Computed values

r²SCAN+rVV10 gives Sb$_3$Te$_2$ (R$\bar{3}$m, No. 166) a cell volume (hexagonal axes, 15 atoms) of 457.3 Å³ and a volume per atom of 30.49 Å³.

r2SCAN meta-GGA gives SnPb$_3$S$_2$Se$_2$ (C2/m, No. 12) a cell volume of 439.8 Å³ and a number of formula units Z of 2.

r2SCAN meta-GGA gives YScSeS (R3m) a cell volume (hexagonal axes, Z = 3) of 251.0 Å³.

DFT-LDA gives silver subfluoride (Ag2F) (P-3m1) a cell volume of 41.81 Å³ and a number of formula units Z of 1.

MEAM (force field) gives the Mn-Co compound MnCo$_6$ (C2/m, No. 12) a cell volume (Z = 2) of 155.9 Å³ and a volume per atom of 11.14 Å³.

r²SCAN+rVV10 predicts that La2CI2 (P2/m) has a cell volume of 338.2 Å³ and a number of atoms in the cell of 10.

PET-OMat-S (machine-learned potential) gives α-Ca a cell volume of 168.2 Å³ and a number of atoms in the cell of 4.

DFT (PBE) gives KLaHf2O6 (P4/mmm) a cell volume of 141.9 Å³, a number of formula units Z of 1 and a volume per atom of 14.19 Å³.

PET-OMat-S (machine-learned potential) gives the nickel hafnium tin oxide Ni$_2$HfSnO$_6$ (R3, No. 146) a cell volume (hexagonal axes, 30 atoms) of 345.5 Å³.

r²SCAN+U+rVV10 predicts that TiV2Cl6 (P-31m) has a cell volume of 198.6 Å³ and a number of formula units Z of 1.

r²SCAN+U+rVV10 predicts that TiPtSF$_6$ (C222$_1$, No. 20) has a cell volume (108 atoms) of 1464 Å³.

r2SCAN meta-GGA predicts that K$_{16}$Na$_{16}$GeO$_{48}$Te$_{15}$ (P3, No. 143) has a cell volume (96 atoms) of 1736 Å³ and a volume per atom of 18.08 Å³.

r²SCAN+rVV10 predicts that the sodium thallium calcium chloride NaTlCaCl$_6$ (P$\bar{3}$1c, No. 163) has a cell volume of 479.7 Å³ and a number of atoms in the cell of 18.

SevenNet-0 (machine-learned potential) predicts that BaLa2SnO6 (P21/c) has a cell volume (Z = 2) of 338.7 Å³ and a volume per atom of 16.93 Å³.

HISS gives Ti3Pd5 (P4/mmm) a cell volume of 121.5 Å³ and a number of formula units Z of 1.

DFT (PBEsol) gives the potassium holmium titanium oxide KHoTi$_2$O$_6$ (Pmc2$_1$, No. 26) a cell volume (Z = 2) of 227.2 Å³.

DFT (PBEsol) predicts that the Lu-Ru-Al compound Lu$_3$Ru$_2$Al (P4/mmm, No. 123) has a cell volume (6 atoms) of 113.7 Å³.

PET-MAD-S 1.6 (machine-learned potential) predicts that orthorhombic cesium scandium iodide (CsScI4) (Cmmm) has a cell volume of 599.6 Å³ and a number of atoms in the cell of 12.

rVV10 predicts that the tin selenide SnSe$_2$ (R$\bar{3}$m, No. 166) has a cell volume (hexagonal axes, Z = 3) of 248.4 Å³.

HSE03 gives WC-type TaN a cell volume of 21.37 Å³ and a number of formula units Z of 1.

DFT (PBEsol) predicts that AgCaAsS$_4$ (I$\bar{4}$, No. 82) has a cell volume of 372.0 Å³ and a number of atoms in the cell of 14.

SevenNet-0 (machine-learned potential) predicts that the yttrium indium sulfide YInS$_3$ (R3c, No. 161) has a cell volume (hexagonal axes) of 730.9 Å³, a number of atoms in the cell of 30 and a volume per atom of 24.36 Å³.

DFT (PBEsol) predicts that the sodium thallium iron telluride NaTlFe$_2$Te$_4$ (C2, No. 5) has a cell volume of 452.5 Å³, a number of formula units Z of 2 and a volume per atom of 28.28 Å³.

r2SCAN meta-GGA gives the lanthanum scandium ruthenium oxide LaScRu$_2$O$_6$ (R3, No. 146) a cell volume (hexagonal axes) of 367.4 Å³, a number of atoms in the cell of 30 and a volume per atom of 12.25 Å³.

PBE+D3(BJ) predicts that Sb$_3$B$_5$N$_8$ (P3m1, No. 156) has a cell volume of 188.4 Å³ and a number of formula units Z of 1.

DFT (PBE) predicts that GaB$_5$P$_6$ (P31m, No. 157) has a cell volume (Z = 1) of 156.3 Å³ and a volume per atom of 13.02 Å³.

r²SCAN+U predicts that Al2MoO6 (P42/mnm) has a cell volume of 172.4 Å³, a number of formula units Z of 2 and a volume per atom of 9.580 Å³.

r²SCANh predicts that orthorhombic Ti$_3$Bi$_4$O$_{12}$ (Aea2, No. 41) has a cell volume (76 atoms) of 974.3 Å³.

r2SCAN meta-GGA predicts that the lanthanum titanium sulfide LaTi$_4$S$_8$ (R$\bar{3}$m, No. 166) has a cell volume (hexagonal axes, 39 atoms) of 845.9 Å³ and a volume per atom of 21.69 Å³.

DFT (PBEsol) gives the cesium potassium silver antimonide CsKAgSb (Ama2, No. 40) a cell volume of 592.9 Å³, a number of atoms in the cell of 16 and a volume per atom of 37.06 Å³.

DFT-LDA predicts that rock-salt YS (Fm$\bar{3}$m, No. 225) has a cell volume of 159.4 Å³ and a number of atoms in the cell of 8.

PET-OMat-S (machine-learned potential) gives the Pd-Au compound Pd$_5$Au (C2/m, No. 12) a cell volume (Z = 2) of 188.9 Å³.